Crystal	Space group	Case	Theory	Seebeck coefficient at 300 K (doping 1e+18 per cm³) [μV/K]	Seebeck coefficient at 300 K (doping 1e+19 per cm³) [μV/K]	Seebeck coefficient at 300 K (doping 1e+20 per cm³) [μV/K]	Seebeck coefficient at 300 K (doping 1e+21 per cm³) [μV/K]
calcium tin sulfide (Ca5SnS6)	No. 12	holes in the valence band	HSE06 + spin-orbit coupling	677	479	283	103